| formula | symmetry | method | result |
|---|---|---|---|
| L12 GaFe3 | - | rSCAN | unit cell volume (Z = 1) 47.98 Å³ |
| CaI2 | P-3m1 | optB88-vdW | unit cell volume 120.5 Å³; number of atoms in the cell 3 |
| BiNbBaNaO6 | F-43m, no. 216 | CHGNet 0.3.0 (machine-learned potential) | unit cell volume (40 atoms) 611.8 Å³ |
| ZrCuBa2N3 | P21/c, no. 14 | r2SCAN+rVV10 | unit cell volume 555.2 Å³; number of atoms in the cell 28 |
| Li2NaBrI2 | I4/mmm, no. 139 | DFT-HSE06 | unit cell volume (12 atoms) 324.1 Å³ |
| Pb3LiSiSe4Br3 | P3m1, no. 156 | DFT-HSE06 | unit cell volume (12 atoms) 478.0 Å³; volume per atom 39.83 Å³ |
| Hg2Au2La | I4/mmm, no. 139 | DFT-PBEsol | unit cell volume (10 atoms) 230.9 Å³ |
| GeSi7 | P63mc, no. 186 | DFT-r2SCAN | unit cell volume 327.0 Å³; number of formula units Z 2; volume per atom 20.44 Å³ |
| SnLiPd2 | Fm-3m, no. 225 | r2SCAN+rVV10 | unit cell volume 246.1 Å³; number of atoms in the cell 16; volume per atom 15.38 Å³ |
| Ge2SnS2Se | Cm, no. 8 | SOGGA | unit cell volume (Z = 2) 252.0 Å³ |
| RhFeS4 | P21/c, no. 14 | DFT-PBEsol | unit cell volume 164.8 Å³; number of atoms in the cell 12 |
| In6ZrSc | P4/mmm, no. 123 | PET-MAD-S 1.6 (machine-learned potential) | unit cell volume (Z = 1) 179.1 Å³ |